DFT results

Within r²SCAN, tetragonal Sn3InIr4La2 in No. 115 is found to have a La 5d partial density of states at the Fermi level per eV per La atom of 0.84, a La 4f partial density of states at the Fermi level per eV per La atom of 0.11, an Ir 5d partial density of states at the Fermi level per eV per Ir atom of 0.54, an In 5s partial density of states at the Fermi level per eV per In atom of 0.051, an In 5p partial density of states at the Fermi level per eV per In atom of 0.62 and a Sn 5s partial density of states at the Fermi level per eV per Sn atom of 0.043.

cubic Ga2Ti6Se in No. 225 was studied in HISS+SOC (remark: doubtful: the gap is so narrow that the bands may be crossed or inverted), where its calculated band gap equals 0.03 eV.

C6H16F2N4O2 in P1 was studied in r2SCAN+rVV10, where its conduction-band effective mass equals 21.00 m_0.

C4H8N4 in P21/c was studied in r2SCAN+rVV10, where its elastic shear modulus equals 6.6 GPa, its Young's modulus of elasticity equals 17.0 GPa, its Poisson ratio equals 0.28, its ρ equals 1.40 g/cm3, its inverse volume compressibility equals 11.9 GPa and its Ranganathan–Ostoja-Starzewski anisotropy index equals 1.6.

monoclinic Au5AgSb6 in No. 12 was studied in r²SCAN, where its bulk modulus K equals 85 GPa.

Ni on Sb's site in CoSbS3 in Pnma was studied in r2SCAN with HSE06 band edges, where its trap level Et − Ev (0/-1) equals 0.21 eV, its trap depth Ec − Et (0/-1) equals 0.84 eV, its trap level Et − Ev (-1/-2) equals 0.95 eV and its trap depth Ec − Et (-1/-2) equals 0.11 eV.

Within r2SCAN+rVV10, Sn(100) on a Co-terminated CoSi(111) substrate is found to have a W_sep of 1.91 J/m2, an effective work of adhesion min(W_sep, 2γ_metal) of 1.19 J/m2, a contact angle θ of 0 deg and an interface spacing of 1.58 Å.

Within r2SCAN+rVV10, an Au(111) [Fm-3m]/Ag2BaGeS4(110) [I-42m] junction, coincidence cell 3 (remark: this method failed a lab check: work of separation) is found to have a W_sep of 1.02 J/m2.

monoclinic CaSrBa2Se4 in No. 10 was studied in r2SCAN+rVV10, where its hole mass 8° off the ab-plane normal equals 0.79 m_0, its hole effective mass at 8° from the a axis equals 0.86 m_0 and its hole effective mass along b equals 0.87 m_0.

Within r²SCAN, the (010) orthorhombic thorium monosilicide surface in No. 63 is found to have a non-dissociative N2 adsorption energy with the r2SCAN functional of -1.31 eV.

rhombohedral PbNa2GeCl6 in No. 146 was studied in GGA-PBEsol (remark: doubtful), where its conduction-band effective mass equals 0.82 m_0.

HgAlIO6 in P-31c was studied in r²SCAN, where its number of electrons in occupied 5d states per Hg atom equals 9.9, its VBM-referenced center of mass of the occupied Hg 5d partial DOS equals -4.29 eV, its number of electrons in occupied 3p states per Al atom equals 0.7, its VBM-referenced center of mass of the occupied Al 3p partial DOS equals -4.34 eV, its number of electrons in occupied 5p states per I atom equals 1.5 and its VBM-referenced center of mass of the occupied I 5p partial DOS equals -6.40 eV.